{"formula": "TcAg2I6", "sg": "R-3", "xc": "r²SCAN+rVV10 shifted to the HSE06 gap", "n⊥c (λ = 589 nm)": 2.70, "nc(589 nm)": 2.33}